DFT results

Rh₃PtBi₄ (P2/m) / DFT-r2SCAN / E_above_hull 7 meV/atom / atomization energy per atom 4.10 eV atom⁻¹ / DOS at E_F 0.61 per eV per atom / bare Sommerfeld coefficient 11.52 mJ/(mol K²) / density 12.94 g/cm3 / energy of formation including the spin-orbit interaction -0.116 eV atom⁻¹
SrIr3B2 (P6/mmm) / DFT-r2SCAN / E_above_hull 34 meV/atom / atomization energy per atom 6.50 eV atom⁻¹ / DOS at E_F 0.16 per eV per atom / bare Sommerfeld coefficient 2.28 mJ/(mol K²) / density 13.86 g/cm3 / energy of formation including the spin-orbit interaction -0.551 eV atom⁻¹
ZrPtH (P4/nmm) / DFT-r2SCAN / E_above_hull 0.0 meV/atom / atomization energy per atom 5.48 eV atom⁻¹ / DOS at E_F 0.30 per eV per atom / bare Sommerfeld coefficient 2.13 mJ/(mol K²) / density 11.93 g/cm3 / energy of formation including the spin-orbit interaction -0.894 eV atom⁻¹
ordered Hf₂.₅Ti₀.₅ZrO (I4/mmm) / PBEsol+DMFT / γ 8.575 mJ/(mol K²)
La2Ni5C3 (P4/mbm) / DFT-r2SCAN / E_above_hull 0.0 meV/atom / atomization energy per atom 5.72 eV atom⁻¹ / DOS at E_F 0.23 per eV per atom / bare Sommerfeld coefficient 5.5 mJ/(mol K²) / density 7.32 g/cm3
Cu₇In (Fm3̄m) / DFT-r2SCAN / E_above_hull 57 meV/atom / atomization energy per atom 3.67 eV atom⁻¹ / DOS at E_F 0.28 per eV per atom / bare Sommerfeld coefficient 5.28 mJ/(mol K²) / density 9.16 g/cm3
TaMnRuSn (F4̄3m) / DFT-r2SCAN / vibrational entropy at 50 K 7.2 J/(mol K) / vibrational entropy at 100 K 33.6 J/(mol K) / vibrational entropy at 200 K 84.4 J/(mol K) / vibrational entropy at 298 K 120.0 J/(mol K) / vibrational entropy at 600 K 187.2 J/(mol K) / vibrational entropy at 1000 K 237.6 J/(mol K)
Li2Ba2US5 (C2/m) / DFT-r2SCAN / heat capacity C_v at 50 K 67 J/(mol K) / heat capacity C_v at 100 K 140 J/(mol K) / heat capacity C_v at 200 K 206 J/(mol K) / heat capacity C_v at 298 K 227 J/(mol K) / heat capacity C_v at 600 K 244 J/(mol K) / heat capacity C_v at 1000 K 247 J/(mol K)